## CaBeSi2N4 [I-4]
r2SCAN results
net moment: 0.00 μB/formula unit

## F6Hg3Nb [P-31m]
r2SCAN+rVV10 results
M_tot per f.u.: 0.00 μ_B

## Ba5Ir4As4Br2F4 [I4/mmm]
r2SCAN+rVV10 results
net moment: 0.00 μB/formula unit

## Hf2N2S [P-3m1]
r2SCANh results
magnetic moment: 0.00 μB per formula unit

## Cu7Si2 [Cmcm]
r2SCAN results
magnetic moment: 0.00 μB per formula unit

## KTa2Te4 [C2/m]
r2SCAN+rVV10 results
magnetic moment per formula unit: 0.00 μB

## perovskite europium titanium oxide [Pm-3m]
vdW-DF3-opt2 results
remark: in its own antiferromagnetic order
total spin moment: 0.00 μB per formula unit

## RbCuO2 [Cmcm]
r2SCAN+U results
magnetic moment per formula unit: 0.00 μB

## CdS4Ta2 [P3m1]
r2SCAN+rVV10 results
total magnetic moment per formula unit: 0.00 μB

## Li2CrCl4 [Cmmm]
r2SCAN+U results
magnetic moment: 0.00 μB/formula unit

## Cu2MgSm2 [P4/mbm]
r2SCAN results
remark: 4f moments left out
total spin moment: 0.00 μB per formula unit

## Te4Ti3 [C2/m]
r2SCAN+rVV10 results
remark: the magnetic order is undecided
magnetic moment: 0.32 μB/formula unit

## FeNi [R-3m]
PBEsol results
net moment per formula unit: 3.15 μB

## A-site-ordered perovskite Cu3EuMn4O12
r2SCAN+U results
M_tot per f.u.: 3.67 μ_B

## CrNiO6Sb [C2/m]
r2SCAN results
remark: the magnetic order is undecided
net magnetic moment: 3.00 μB per formula unit

## BO9P2PbZn [P-1]
r2SCAN results
magnetic moment: 1.00 μB/formula unit